When YMg2Ag (Cmcm) is calculated with r2SCAN meta-GGA, the number of interstitial electrons per formula unit is 0.18. We ran r2SCAN meta-GGA on Y2C (P63/mmc) and found that its number of interstitial electrons per formula unit is 0.11. We ran r2SCAN meta-GGA on Ti6Al2N (P-3m1) and found that its number of interstitial electrons per formula unit is 0.04. When Sr6InGe2 (Immm) is calculated with r2SCAN meta-GGA, the number of interstitial electrons per formula unit is 0.63. We ran r2SCAN meta-GGA on Y6Cu2N (P2_1/c) and found that its number of interstitial electrons per formula unit is 0.58. When Ba6Os2ON6 (R-3) is calculated with r2SCAN meta-GGA, the number of interstitial electrons per formula unit is 0.30. We ran r2SCAN meta-GGA on Zr4SiC2 (Cmcm) and found that its number of interstitial electrons per formula unit is 0.03. We ran r2SCAN meta-GGA on Ba6InSi2 (Immm) and found that its number of interstitial electrons per formula unit is 0.46.